crystal	symmetry	functional	remark	result
RbInTe2	I4/mcm	PET-OMat-S (machine-learned potential)	-	volume of the unit cell 623.1 Å³; number of atoms in the cell 16; volume per atom 38.94 Å³
RbScO2	P63/mmc	HSE06	-	volume of the conventional unit cell (Z = 2) 116.9 Å³
cadmium silicon phosphide chalcopyrite	-	PET-OMAD-S (machine-learned potential)	-	cell volume V 334.7 Å³; number of atoms in the cell 16; volume per atom 20.92 Å³
Sr6HgRe12O48	P422	r²SCAN	-	unit-cell volume (Z = 1) 1329 Å³
Ba8ZnHg3O12	P1	r²SCAN	-	cell volume 454.8 Å³; number of formula units Z 1; volume per atom 18.95 Å³
Cr31Rh5Al4	P4/mmm	r²SCAN	-	conventional cell volume 524.0 Å³; number of atoms in the cell 40
NiPdGe2	P21/m	r²SCAN	-	unit-cell volume (8 atoms) 117.9 Å³
Fe4Co3Pt	Cmmm	PBE	-	unit cell volume (16 atoms) 194.6 Å³
Au3Al3Se5S	Cm	HSE06	-	unit-cell volume (Z = 2) 537.0 Å³; volume per atom 22.38 Å³
H2As2ZrO6	P-3m1	MACE-MPA-0+D3(BJ) (machine-learned potential)	doubtful: it relaxed to a cell whose proportions differ from the given one's by over 8%	conventional cell volume (11 atoms) 172.2 Å³
WRu3Si4	R3	LDA	-	unit cell volume (hexagonal axes, 24 atoms) 313.7 Å³
Cu3Ti-type Cu3Sn	-	optPBE-vdW	-	conventional cell volume (8 atoms) 119.4 Å³; volume per atom 14.92 Å³
La2CuSbSe4S	Pnma	r2SCAN+rVV10	-	unit-cell volume 872.3 Å³; number of formula units Z 4
Sr3PbH2	Cmcm	SevenNet-l3i5 (machine-learned potential)	doubtful: it relaxed to a cell whose proportions differ from the given one's by over 8%	unit-cell volume 638.1 Å³; number of atoms in the cell 24; volume per atom 26.59 Å³
LaGdMoO6	C222	r²SCAN	-	unit-cell volume 511.2 Å³; number of formula units Z 4
Ti6C3N2	C2/m	GFN1-xTB (tight binding)	-	conventional cell volume 228.7 Å³; number of formula units Z 2